First-principles data

At the r2SCAN+D4 level, orthorhombic antimonyl bromide (space group Pnma, no. 62) shows an inter-chain binding energy per unit length of 185 meV/Å and an interchain binding energy without dispersion correction of 103 meV/Å.
At the r2SCAN+rVV10 level, Hg2MoO2F4 (space group C2) shows an inter-chain binding energy per unit length of 224 meV/Å and an interchain binding energy without dispersion correction of 147 meV/Å.